Simulation summary

## Cm2Sb (I4/mmm)
r2SCAN+rVV10 results
states at the Fermi level per eV per atom of its element (Cm 6d): 0.66
states at the Fermi level per eV per atom of its element (Cm 5f): 0.095
states at the Fermi level per eV per atom of its element (Sb 5s): 0.016
states at the Fermi level per eV per atom of its element (Sb 5p): 0.11

## LaMgIn₂ (P4/mmm)
r2SCAN meta-GGA results
states at the Fermi level per eV per atom of its element (La 5d): 0.63
states at the Fermi level per eV per atom of its element (La 4f): 0.058
states at the Fermi level per eV per atom of its element (In 5s): 0.028
states at the Fermi level per eV per atom of its element (In 5p): 0.28

## Sc₆RuP₂ (P6̄2m)
r2SCAN meta-GGA results
states at the Fermi level per eV per atom of its element (Sc 3d): 0.84
states at the Fermi level per eV per atom of its element (Ru 4d): 0.55
states at the Fermi level per eV per atom of its element (P 3p): 0.073

## Sr₂AuIn₇ (P4̄m2)
r2SCAN meta-GGA results
states at the Fermi level per eV per atom of its element (Sr 4d): 0.21
states at the Fermi level per eV per atom of its element (Au 5d): 0.076
states at the Fermi level per eV per atom of its element (In 5s): 0.043
states at the Fermi level per eV per atom of its element (In 5p): 0.22

## Ba3Cu4Zn2 (C2/m)
r2SCAN meta-GGA results
states at the Fermi level per eV per atom of its element (Ba 5d): 0.92
states at the Fermi level per eV per atom of its element (Cu 3d): 0.083
states at the Fermi level per eV per atom of its element (Zn 3d): 0.008

## PdPt₅Te₁₂ (C2/m)
r2SCAN+rVV10 results
states at the Fermi level per eV per atom of its element (Pd 4d): 0.58
states at the Fermi level per eV per atom of its element (Pt 5d): 0.21
states at the Fermi level per eV per atom of its element (Te 5s): 0.021
states at the Fermi level per eV per atom of its element (Te 5p): 0.37

## TaV2W2Si10 (I4/mmm)
r2SCAN meta-GGA results
states at the Fermi level per eV per atom of its element (Ta 5d): 0.44
states at the Fermi level per eV per atom of its element (V 3d): 0.82
states at the Fermi level per eV per atom of its element (W 5d): 0.40
states at the Fermi level per eV per atom of its element (Si 3p): 0.062

## CrMnB (Fddd)
r2SCAN meta-GGA results
states at the Fermi level per eV per atom of its element (Cr 3d): 1.18
states at the Fermi level per eV per atom of its element (Mn 3d): 0.91
states at the Fermi level per eV per atom of its element (B 2p): 0.10

## MgNi₂Pt₉ (P4/mmm)
r2SCAN meta-GGA results
states at the Fermi level per eV per atom of its element (Ni 3d): 1.69
states at the Fermi level per eV per atom of its element (Pt 5d): 0.91

## Ca3Ir4Si4 (I-43m)
r2SCAN meta-GGA results
states at the Fermi level per eV per atom of its element (Ca 3d): 0.32
states at the Fermi level per eV per atom of its element (Ir 5d): 0.43
states at the Fermi level per eV per atom of its element (Si 3p): 0.32

## Fe₅Ni (P4/mmm)
r2SCAN meta-GGA results
states at the Fermi level per eV per atom of its element (Fe 3d): 0.61
states at the Fermi level per eV per atom of its element (Ni 3d): 0.29

## TiNiAuAl (F4̄3m)
r2SCAN meta-GGA results
states at the Fermi level per eV per atom of its element (Ti 3d): 1.13
states at the Fermi level per eV per atom of its element (Ni 3d): 0.65
states at the Fermi level per eV per atom of its element (Au 5d): 0.15
states at the Fermi level per eV per atom of its element (Al 3p): 0.29

## La2C2Bi (C2/c)
r2SCAN meta-GGA results
states at the Fermi level per eV per atom of its element (La 5d): 0.58
states at the Fermi level per eV per atom of its element (La 4f): 0.13
states at the Fermi level per eV per atom of its element (C 2p): 0.26
states at the Fermi level per eV per atom of its element (Bi 6s): 0.005
states at the Fermi level per eV per atom of its element (Bi 6p): 0.28

## ZrRh₅In₄ (P4/mmm)
r2SCAN meta-GGA results
states at the Fermi level per eV per atom of its element (Zr 4d): 0.29
states at the Fermi level per eV per atom of its element (Rh 4d): 0.63
states at the Fermi level per eV per atom of its element (In 5s): 0.035
states at the Fermi level per eV per atom of its element (In 5p): 0.22

## Fe₆RhPd₁₂ (R3̄)
r2SCAN meta-GGA results
states at the Fermi level per eV per atom of its element (Fe 3d): 0.86
states at the Fermi level per eV per atom of its element (Rh 4d): 1.24
states at the Fermi level per eV per atom of its element (Pd 4d): 0.32

## Ta₂V₃Ga (R3̄m)
r2SCAN meta-GGA results
states at the Fermi level per eV per atom of its element (Ta 5d): 0.75
states at the Fermi level per eV per atom of its element (V 3d): 1.24
states at the Fermi level per eV per atom of its element (Ga 4s): 0.023
states at the Fermi level per eV per atom of its element (Ga 4p): 0.13

## TiVC (I-42d)
r2SCAN meta-GGA results
states at the Fermi level per eV per atom of its element (Ti 3d): 0.55
states at the Fermi level per eV per atom of its element (V 3d): 0.69
states at the Fermi level per eV per atom of its element (C 2p): 0.038

## BaMg₂Rh (Cmcm)
r2SCAN meta-GGA results
states at the Fermi level per eV per atom of its element (Ba 5d): 0.86
states at the Fermi level per eV per atom of its element (Rh 4d): 0.48

## Sc₄Ti₂Si₃N₃ (C2/c)
r2SCAN meta-GGA results
states at the Fermi level per eV per atom of its element (Sc 3d): 0.35
states at the Fermi level per eV per atom of its element (Ti 3d): 0.79
states at the Fermi level per eV per atom of its element (Si 3p): 0.11
states at the Fermi level per eV per atom of its element (N 2p): 0.038

## Zr8C2O (C2/m)
r2SCAN meta-GGA results
states at the Fermi level per eV per atom of its element (Zr 4d): 0.53
states at the Fermi level per eV per atom of its element (C 2p): 0.088
states at the Fermi level per eV per atom of its element (O 2p): 0.039

## IrZn₃ (Pmmn)
r2SCAN meta-GGA results
states at the Fermi level per eV per atom of its element (Ir 5d): 0.52
states at the Fermi level per eV per atom of its element (Zn 3d): 0.009

## ScZrNiZn (F4̄3m)
r2SCAN meta-GGA results
states at the Fermi level per eV per atom of its element (Sc 3d): 0.82
states at the Fermi level per eV per atom of its element (Zr 4d): 1.28
states at the Fermi level per eV per atom of its element (Ni 3d): 0.58
states at the Fermi level per eV per atom of its element (Zn 3d): 0.016

## Ta₃Ir₄Al (P4/mmm)
r2SCAN meta-GGA results
states at the Fermi level per eV per atom of its element (Ta 5d): 0.91
states at the Fermi level per eV per atom of its element (Ir 5d): 0.32
states at the Fermi level per eV per atom of its element (Al 3p): 0.10

## YHf3Al8 (R3m)
r2SCAN meta-GGA results
states at the Fermi level per eV per atom of its element (Y 4d): 0.72
states at the Fermi level per eV per atom of its element (Hf 5d): 0.91
states at the Fermi level per eV per atom of its element (Al 3p): 0.051

## SrPdZnSi₂ (I4̄m2)
r2SCAN meta-GGA results
states at the Fermi level per eV per atom of its element (Sr 4d): 0.29
states at the Fermi level per eV per atom of its element (Pd 4d): 0.24
states at the Fermi level per eV per atom of its element (Zn 3d): 0.015
states at the Fermi level per eV per atom of its element (Si 3p): 0.36

## Ce₃Pb₃Sn₄ (Cmmm)
r2SCAN meta-GGA results
states at the Fermi level per eV per atom of its element (Ce 5d): 0.36
states at the Fermi level per eV per atom of its element (Ce 4f): 0.61
states at the Fermi level per eV per atom of its element (Pb 6s): 0.045
states at the Fermi level per eV per atom of its element (Pb 6p): 0.34
states at the Fermi level per eV per atom of its element (Sn 5s): 0.036
states at the Fermi level per eV per atom of its element (Sn 5p): 0.30

## CaY5Mg4 (P4/mmm)
r2SCAN meta-GGA results
states at the Fermi level per eV per atom of its element (Ca 3d): 0.55
states at the Fermi level per eV per atom of its element (Y 4d): 1.26

## Y₃Pt₃InSn₂ (Amm2)
r2SCAN meta-GGA results
states at the Fermi level per eV per atom of its element (Y 4d): 0.45
states at the Fermi level per eV per atom of its element (Pt 5d): 0.13
states at the Fermi level per eV per atom of its element (In 5s): 0.016
states at the Fermi level per eV per atom of its element (In 5p): 0.28
states at the Fermi level per eV per atom of its element (Sn 5s): 0.014
states at the Fermi level per eV per atom of its element (Sn 5p): 0.29

## Zr₃C (Immm)
r2SCAN meta-GGA results
states at the Fermi level per eV per atom of its element (Zr 4d): 0.88
states at the Fermi level per eV per atom of its element (C 2p): 0.15

## Sc₃Ga₃Al (C2/m)
r2SCAN meta-GGA results
states at the Fermi level per eV per atom of its element (Sc 3d): 0.83
states at the Fermi level per eV per atom of its element (Ga 4s): 0.025
states at the Fermi level per eV per atom of its element (Ga 4p): 0.23
states at the Fermi level per eV per atom of its element (Al 3p): 0.20

## Co₂VIn (P4/mmm)
r2SCAN meta-GGA results
states at the Fermi level per eV per atom of its element (Co 3d): 0.28
states at the Fermi level per eV per atom of its element (V 3d): 1.27
states at the Fermi level per eV per atom of its element (In 5s): 0.016
states at the Fermi level per eV per atom of its element (In 5p): 0.064

## CeNi₄Al (Cmmm)
r2SCAN meta-GGA results
states at the Fermi level per eV per atom of its element (Ce 5d): 0.71
states at the Fermi level per eV per atom of its element (Ce 4f): 2.30
states at the Fermi level per eV per atom of its element (Ni 3d): 0.49
states at the Fermi level per eV per atom of its element (Al 3p): 0.36